DFT results

DFT-r2SCAN run on Rb2TlBr3 (Immm) finished: cell volume (12 atoms) = 480.0 Å³
HSE06+D3 run on 1T-SnSe2 (P-3m1) finished: unit cell volume = 80.01 Å³, number of atoms in the cell = 3
DFT-PBEsol run on Ag2HfS2Se (C2/m) finished: unit cell volume = 521.0 Å³, number of formula units Z = 4
r2SCAN+rVV10 run on KGeTe3 (P-1) finished: conventional cell volume = 354.8 Å³, number of formula units Z = 2
DFT (LDA) run on Mg2Sr2SiGe (P4mm) finished: cell volume = 146.3 Å³, number of atoms in the cell = 6
DFT-HSE06 run on CdAg2GeSe4 (I-4) finished: cell volume (16 atoms) = 427.8 Å³, volume per atom = 26.74 Å³
DFT-PBEsol run on theta-TaN (P-6m2) finished: volume of the conventional unit cell (2 atoms) = 21.31 Å³
DFT (LDA) run on Pb3Zn3Te5Se (Cm) finished: unit cell volume (24 atoms) = 748.0 Å³
DFT-PBEsol run on AlMo2 (I4/mcm) finished: volume of the conventional unit cell (Z = 4) = 181.1 Å³
DFT (LDA) run on ordered Sn0.5Ge0.5 (Cmc2_1) finished: unit-cell volume = 210.8 Å³, number of atoms in the cell = 8
DFT-HSE06 run on CdTl2GeO4 (I-4) (remark: doubtful: it relaxed to a cell whose proportions differ from the given one's by over 8%) finished: unit cell volume (Z = 2) = 288.0 Å³
DFT (LDA) run on barium zincate (P4/nmm) finished: conventional cell volume (Z = 2) = 115.1 Å³